ordered Zr₀.₅Ti₀.₅PdSi [R3m, rhombohedral], under biaxial strain of +0.8% in the (11-20) plane by HSE06 => strain perpendicular to the (11-20) plane -0.663 %
Y₂NiGe₃ [P6/mmm, hexagonal], under biaxial strain of -3% in the (11-20) plane by r2SCAN => strain perpendicular to the (11-20) plane 1.685 %
AgAlS₂ [P3m1, trigonal], under biaxial strain of -0.75% in the (11-20) plane by PBEsol => strain perpendicular to the (11-20) plane 0.647 %